Simulation summary

Compound; Symmetry; Method; Remark; Result
tetragonal Ag2GaInTe4; I-4, no. 82; HSE06+D3; -; total spin moment per formula unit 0.00 μB
Fe3CoAl4; I4/mmm; r2SCAN; the magnetic order is undecided; net moment per formula unit 3.25 μB
RbKNa2Br4; R-3m; r2SCAN+rVV10; -; magnetic moment 0.00 μB/formula unit
rhombohedral Cl3NNa2Sr2; R-3m, no. 166; PBE0; -; net magnetic moment 0.00 μB/formula unit
Co16Nb6Si7 G phase; -; r2SCAN; -; net magnetic moment 0.00 μB/formula unit
RbBe2F5; C2; r2SCAN; -; net moment per formula unit 0.00 μB
ScIn2Se4; R-3m; r2SCAN+rVV10; -; magnetic moment 0.00 μB/formula unit
tetragonal KLiS; P4/nmm, no. 129; r2SCAN+rVV10; -; net magnetic moment 0.00 μB per formula unit
tetragonal Br6CrRb3; I4/mmm, no. 139; LDA+U; another spin order may be lower; total magnetic moment 3.0 μB/formula unit
tetragonal Cs2H4Pd; P4_2/mnm, no. 136; r2SCAN+rVV10; -; net moment 0.00 μB/formula unit
monoclinic AlKTe2; P2_1/c, no. 14; r2SCAN+rVV10; -; net moment 0.00 μB/formula unit
hexagonal CoZn; P-6m2, no. 187; r2SCAN; -; total magnetic moment 1.8 μB/formula unit
Na10Mn13P12; P-4m2; r2SCAN; the magnetic order is undecided; magnetic moment per formula unit 5.00 μB
hexagonal Co3Ni3V; P6_3/m, no. 176; r2SCAN+rVV10; "doubtful; another spin order may be lower"; total spin moment per formula unit 5.52 μB
trigonal Co3Fe2Ga; P-3m1, no. 164; r2SCAN; -; total spin moment 10.02 μB/formula unit
RbNbO3; P4mm; r2SCAN+rVV10; -; net moment 0.00 μB/formula unit
tetragonal Ce3Ni2O6; I4/mmm, no. 139; r2SCAN; "doubtful; another spin order may be lower"; total magnetic moment 3.94 μB/formula unit
hexagonal CuLa6Te2; P-62m, no. 189; r2SCAN+rVV10; -; total spin moment 0.52 μB/formula unit
monoclinic AlN5Si3; P2_1, no. 4; r2SCAN; -; net magnetic moment 0.00 μB/formula unit
tetragonal Cl2F2KV; P4/mmm, no. 123; r2SCAN; another spin order may be lower; net moment 2.00 μB/formula unit
orthorhombic Co5Fe; Cmmm, no. 65; r2SCAN; -; magnetic moment 11.84 μB/formula unit
orthorhombic CsF6TlV; Imma, no. 74; PBE+U; another spin order may be lower; net moment per formula unit 1.00 μB
rhombohedral CdInPS; R3m, no. 160; r2SCAN; -; magnetic moment per formula unit 0.00 μB
trigonal Bi3Te2Tl; P-3m1, no. 164; r2SCAN+rVV10; -; magnetic moment per formula unit 0.00 μB
rhombohedral AsCaCo7Hf5Sb7TaTi; R3m, no. 160; PBEsol; -; total spin moment per formula unit 0.00 μB
hexagonal Mo2N6W; P6_3/mmc, no. 194; r2SCAN; -; total spin moment 0.00 μB per formula unit
cubic AgCu4Dy; F-43m, no. 216; LDA+U; "doubtful: the run may have ended in a false, metastable or unconverged electronic or spin state; other calculations of this phase find no net moment"; magnetic moment per formula unit 4.56 μB
tetragonal Ag3O8Pt3; P4_12_12, no. 92; r2SCAN; the magnetic order is undecided; total magnetic moment per formula unit 1.00 μB
trigonal F3N; P-3, no. 147; r2SCAN+rVV10; -; magnetic moment 0.00 μB per formula unit
cubic AlZr3; Pm-3m, no. 221; vdW-DF3-opt2; -; total spin moment 0.00 μB/formula unit
rhombohedral As2BaCo2O8; R-3, no. 148; r2SCAN+U; -; magnetic moment 6.00 μB/formula unit
monoclinic CoFeSiTi2; Cm, no. 8; r2SCAN; the magnetic order is undecided; magnetic moment 2.07 μB per formula unit